{"compound": "CeEuCr2O6", "space_group": "Imm2", "method": "r²SCAN+U", "formation enthalpy [eV/atom]": -3.04}